Computed values

Compound  Space group  System  Theory  E<sub>vac</sub> − E<sub>F</sub> [eV]
Ta6Zn7  R-3m  (10-11) surface, ending in half a plane of Ta over 2 Zn  r2SCAN  4.5
Sb<sub>5</sub>ScY<sub>4</sub>  I4/m  (100) face, 14.4 Å thick  PBEsol  4.2
Ag<sub>2</sub>Mg  Cmcm  (010) face  r2SCAN  4.2
O<sub>24</sub>TiV<sub>15</sub>  P1  (011) face, top layer 4 O, then 4 V, 4 O, 4 V, 4 O, 4 O and TiV<sub>3</sub>  r2SCAN  3.9
L12 Mn3Ge  Pm-3m  (110) surface, ending in MnGe over 2 Mn  r2SCAN  4.0
AsSSc<sub>2</sub>  P6<sub>3</sub>/mmc  (10-10) face  r2SCAN  3.6
Au2AgAl  P4/mmm  (100) surface, ending in half a plane of Au over AgAl  r2SCAN  4.7
Tm2Pt  Pnma  (001) surface, ending in Tm over Pt  r2SCAN  2.9
InNbS2  P-6m2  (0001) surface  r2SCAN  3.7
Co<sub>2</sub>Fe<sub>3</sub>Mn  Cmmm  (100) face, 7.9 Å thick  HSE06  4.3
Gd<sub>3</sub>Ni<sub>8</sub>Sn<sub>4</sub>  P6<sub>3</sub>mc  (11-20) face  r2SCAN  3.6
GeHgRb<sub>2</sub>Se<sub>4</sub>  -  (001) film, thickness: approx. 14 Å, indexing: ordered cell, substitution: S for outermost Se  PBEsol  5.2
BaLa2O2  I4/mmm  (107) surface  r2SCAN  2.4
AuCuHfIn  F-43m  (110) face, 9.2 Å thick  mTASK  4.1
NiS<sub>5</sub>Ta  Cmcm  (041) face, top layer S, then S (out of NiS<sub>2</sub>), TaS and S  r2SCAN+rVV10  6.2
Fe<sub>5</sub>NiPd<sub>3</sub>Pt  P4mm  (110) face, 3.7 Å thick  HSE03  4.5